Calculated properties

formula; symmetry; system; method; result
Pd2CuAg6; C2/m; -; r²SCAN; "stiffness matrix element C11 172 GPa; stiffness matrix element C12 111 GPa; stiffness matrix element C13 87.6 GPa; stiffness matrix element C22 148 GPa; stiffness matrix element C23 111 GPa; stiffness matrix element C33 172 GPa"
Ag2GaSe3; Cc; -; r²SCAN+rVV10; stiffness matrix element C46 -2.6 GPa
Ag2GeTeS2; Cc; -; r²SCAN+rVV10; V/N 23.4 Å³/atom
Pd3Au2AgPb2; Amm2; at the lattice parameters of Ni3Au2AgPb2; r²SCAN; "mean distance to the closest neighbouring atom 2.768 Å; mean distance between the Pd site and its first-shell neighbors 2.826 Å"
InGa2AlO6; R-3; (0001)-plane biaxial strain: +0.75%; r²SCAN+D3(BJ)-ATM; ε_s 13.5
SrRh4As12; Im-3; -; r²SCAN; energy of the highest-frequency phonon mode 33 meV
YTiZn4; F-43m; -; r²SCAN; "small-sphere absorption in water over the 400–700 nm range 18 μm²/μm³; small-sphere absorption in water over the 700–1350 nm range 5.5 μm²/μm³"
BaAu2Ga2; I4/mmm; +2.25% uniaxial strain along [001], other dimensions held; r²SCAN; "mean distance to the closest neighbouring atom 2.825 Å; shortest Ga–X distance (X in the first shell) 2.636 Å; largest Ga–ligand distance in the first coordination shell 2.636 Å"
ZnO(0001)A [P63mc]/C(111) [Fd-3m] interface; -; -; r²SCAN+rVV10; minimum interfacial distance 1.35 Å
LaCrIrO6; P-31c; -; r²SCAN+U; V/N 13.1 Å³/atom
Y2Pt9Sn; P4/mmm; -; r²SCAN; "modulus of rigidity (G) 71.5 GPa; Young's modulus 191 GPa; ν 0.34; theoretical density 16.8 g/cc; bulk modulus B 197 GPa; universal elastic anisotropy (A_U) 0.34"
bismuth nickel manganese oxide; C2/c; (111) surface; HSE06, as a correction to r²SCAN+U+rVV10; "HSE06 depth of the valence band maximum below the vacuum level 5.58 eV; depth of the HSE06 conduction band edge below the vacuum level at the most stable surface 3.35 eV"
C16H13Br4N; P-1; -; r²SCAN + spin-orbit coupling; "spin splitting of the valence band 0.00 meV; coefficient α of the SOC-induced valence-band spin splitting 0.00 eV Å; spin splitting of the conduction band 0.00 meV; k-linear conduction-band spin-splitting coefficient 0.00 eV Å"
Mo2Ni3Si; P63/mmc; -; r²SCAN + spin-orbit coupling; orbital contribution to the Mo magnetic moment with spins oriented along the a axis -0.004 μ_B
Hf2AuC; P63/mmc; -; r²SCAN; "reflectance at a wavelength of 450 nm 41 %; reflectance at a wavelength of 550 nm 40 %; reflectance at a wavelength of 633 nm 51 %; reflectance at a wavelength of 650 nm 51 %"
Pd5TlGe; P4/mmm; -; r²SCAN; formation energy per atom -0.37 eV atom⁻¹